First-principles data

(011) Na₂CrO₄·4H₂O surface [P2₁/c, no. 14], H-terminated, with H and Na₂O₃ beneath; DFT-r2SCAN; surface energy 0.34 J/m2
(102̄) Cs₄P₂Se₉ surface [C2/c, no. 15]; r2SCAN+rVV10; surface energy 0.27 J/m2
YZrB₄ (yttrium zirconium boride) [P6/mmm, no. 191], (112̄0) slab, slab thickness = 6.4 Å; DFT-r2SCAN; surface energy 2.89 J/m2
(331) half-Heusler LiAuSb surface; DFT-r2SCAN; surface energy 0.28 J/m2
(001) PrSb₃S₆ surface [P2₁/m, no. 11]; r2SCAN+rVV10; surface energy 0.28 J/m2
KInTe₂ (potassium indium telluride) [I4/mcm, no. 140], (100) slab; r2SCAN+rVV10; surface energy 0.31 J/m2
Hf-Pd-In compound HfPd₂In [P4/mmm, no. 123], (110) slab, slab thickness = 9.5 Å; DFT-HSE06 (remark: doubtful: it includes the strain energy of another functional's geometry); surface energy 1.21 J/m2
TlAg15Mg8Ge8Se32 [P-4], (201) surface; DFT-r2SCAN; surface energy 0.31 J/m2
Ti-Nb-Ru compound Ti₃NbRu₄ [P4/mmm, no. 123], (110) slab, slab thickness = 10.8 Å; DFT-HSE06 (remark: doubtful: it includes the strain energy of another functional's geometry); surface energy 2.72 J/m2
MnS₂ (manganese sulfide) [Pnnm, no. 58], (100) slab, S-terminated, with Mn beneath; DFT-r2SCAN; surface energy 0.35 J/m2
ZrOsAs (zirconium osmium arsenide) [P6̄2m, no. 189], (101̄0) slab, slab thickness = 22.7 Å; DFT-HSE06 (remark: doubtful: it includes the strain energy of another functional's geometry); surface energy 2.25 J/m2
(100) perovskite SrOsO₃ surface [Pnma, no. 62], terminated by 2 O, with Sr beneath; DFT-r2SCAN; surface energy 1.25 J/m2